DFT results

According to r2SCAN, the (101) surface of CoB (Cmcm) has a work function of 5.26 eV.
At the r2SCAN level, the La$_{3}$InO$_{3}$ (010) surface (C2/m) (La$_{3}$InO$_{3}$-terminated, with La$_{3}$InO$_{3}$ beneath) shows a work function of 2.15 eV.
According to PBEsol, the (100) surface of V4Co5 (I4/mmm) (7.6 Å film) has a work function of 4.17 eV.
At the r2SCAN level, the ordered V$_{3}$Ge$_{0.5}$Si$_{0.5}$ (211) surface (Pm$\bar{3}$) shows a work function of 3.99 eV.
According to r2SCAN, the V$_{2}$BC (111) surface (Cmcm) has a work function of 4.45 eV.
At the r2SCAN level, the ordered Ga$_{0.75}$Al$_{0.25}$ (010) surface (Cmmm) (terminated by 2 Ga, with GaAl beneath) shows a work function of 4.39 eV.
According to r2SCAN, the TcP$_{3}$ (011) surface (Pnma) has a work function of 5.02 eV.
According to r2SCAN, the BaCa$_{14}$Mg (001) surface (Amm2) (terminated by 4 Ca, with BaCa$_{2}$Mg beneath) has a work function of 2.85 eV.
According to r2SCAN, the tricobalt boride (010) surface (Pnma) (Co-terminated, with Co beneath) has a work function of 4.58 eV.
According to LDA, the LaZnAsN (11$\bar{2}$0) surface (P6$_{3}$mc) (film thickness 4.0 Å) has a work function of 4.09 eV.
At the HISS level, a 2D slab of Nb$_{2}$CSTe (P3m1) (3 ML) (remark: doubtful) shows a work function of 5.93 eV.
According to r2SCAN, the pyrite-type copper ditelluride (210) surface (terminated by 0.5 Te (out of 2 Te), with Cu, 2 Te and Cu beneath) has a work function of 5.08 eV.
According to r2SCAN, the molybdenum tetraphosphide (001) surface (C2/c) (terminated by 2 P, with Mo beneath) has a work function of 4.91 eV.
At the HSE06 level, the ZrTa$_{3}$Ga$_{2}$ (110) surface (Fmm2) (film thickness 4.5 Å) shows a work function of 3.99 eV.
According to r2SCAN, the τ-boride Nb$_{2}$Co$_{21}$B$_{6}$ (111) surface (terminated by 3 Co, with 3 Co and 3 B beneath) has a work function of 4.48 eV.
At the rev-vdW-DF2 level, a 2D slab of NbPdTe$_{2}$ (P2$_{1}$/c) (2 ML) shows a work function of 4.52 eV.
At the r2SCAN level, the epsilon-NiIn (0001) surface (P6/mmm) (Ni$_{3}$In-terminated, with 2 In beneath) shows a work function of 4.58 eV.
At the SOGGA level, the IrRh$_{3}$ (110) surface (Pmmm) (film thickness 4.4 Å) shows a work function of 5.32 eV.
According to r2SCAN, the YCr$_{2}$Al$_{20}$ (100) surface (Fd$\bar{3}$m) (terminated by 4 Al, with Al beneath) has a work function of 4.34 eV.
At the r2SCAN level, the La$_{2}$Pt$_{3}$NiIn$_{2}$ (11$\bar{2}$0) surface (P3m1) (film thickness 6.9 Å) shows a work function of 3.34 eV.
According to r2SCAN, a tantalum substitutional on hafnium in a sheet of HfSHBr (1 in every 9 substituted) (remark: doubtful) has a work function of 4.92 eV.
At the r2SCAN level, the Y$_{3}$Zr$_{3}$CuTe$_{2}$ (10$\bar{1}$0) surface (P$\bar{6}$2m) (Y-terminated, with Te beneath) shows a work function of 3.12 eV.
According to r2SCAN, the Ti$_{5}$Sn$_{3}$ (0001) surface (P6$_{3}$/mcm) (terminated by a half-occupied layer of Ti, with Ti$_{3}$Sn$_{3}$ beneath) has a work function of 3.56 eV.
At the r2SCAN level, the Sr$_{3}$Al$_{2}$Si$_{2}$ (001) surface (Immm) shows a work function of 1.79 eV.